First-principles data

Within DFT-r2SCAN, UNp2O6 in Immm is found to have a conduction-band effective mass of 6.40 m0.